Computed values

Compound & Space group & Theory & Result \\
\hline
hexagonal MnPtAl & P6$_3$/mmc, No. 194 & DFT (r2SCAN) & unit cell volume 89.34 Å³; number of atoms in the cell 6 \\
monoclinic Ba$_2$Pt$_6$AlGe & C2/m, No. 12 & DFT (r2SCAN) & cell volume 438.2 Å³; number of atoms in the cell 20; volume per atom 21.91 Å³ \\
rhombohedral Na$_2$Mn$_3$VO$_8$ & R$\bar{3}$m, No. 166 & PET-OMat-S (machine-learned potential) & unit cell volume (hexagonal axes, Z = 3) 496.2 Å³; volume per atom 11.81 Å³ \\
Sr5Ga5Si3H2 & R3m & DFT (r2SCAN) & volume of the conventional unit cell (hexagonal axes, 45 atoms) 1033 Å³; volume per atom 22.95 Å³ \\
orthorhombic SrCa$_3$Te$_4$ & Cmmm, No. 65 & PET-MAD-S 1.6 (machine-learned potential) & unit cell volume (16 atoms) 540.5 Å³ \\
tetragonal RbKLa$_2$Mg$_4$O$_8$ & I4/mmm, No. 139 & MACE-MPA-0 (machine-learned potential) & unit cell volume 508.3 Å³; number of formula units Z 2; volume per atom 15.89 Å³ \\
cubic Sr$_4$SO$_3$ & Pm$\bar{3}$m, No. 221 & DFT (PBE) & unit cell volume 165.5 Å³; number of formula units Z 1 \\
tetragonal SrPdP & I4$_1$md, No. 109 & DFT (PBEsol) & conventional cell volume (Z = 4) 252.4 Å³ \\
Ti2IrNi3 & R-3m & DFT (r2SCAN) & unit cell volume (hexagonal axes) 235.3 Å³; number of atoms in the cell 18 \\
trigonal Zr$_6$CO & P312, No. 149 & DFT (r2SCAN) & cell volume 149.0 Å³; number of formula units Z 1 \\
tetragonal NaCu$_2$SbS$_4$ & I$\bar{4}$2m, No. 121 & N12 & volume of the unit cell (16 atoms) 340.0 Å³; volume per atom 21.25 Å³ \\
pyrite-type platinum dibismuthide & - & DFT (LDA) & volume of the conventional unit cell 295.4 Å³; number of formula units Z 4; volume per atom 24.61 Å³ \\
tetragonal PtNi$_4$ & I4/m, No. 87 & hybrid DFT (HSE06) & unit cell volume (10 atoms) 123.5 Å³ \\
NaGaSe2O8 & C2/m & HSE12s & volume of the unit cell 318.6 Å³; number of formula units Z 2 \\
tetragonal NaBaZrBiO$_6$ & I$\bar{4}$m2, No. 119 & DFT (PBE) & volume of the conventional unit cell 296.7 Å³; number of formula units Z 2; volume per atom 14.83 Å³ \\
tetragonal AgInFe$_2$Te$_4$ & I$\bar{4}$2m, No. 121 & DFT (PBEsol) & conventional cell volume 460.5 Å³; number of formula units Z 2; volume per atom 28.78 Å³ \\